First-principles data

| Crystal | Symmetry | Method | Remark | E − E(P1 order, 100% unlike pairs) [meV atom⁻¹] |
|---|---|---|---|---|
| triclinic CdHgV2O6 | P1, No. 1 | AM05 | doubtful: it includes the strain energy of another functional's geometry | 25.72 |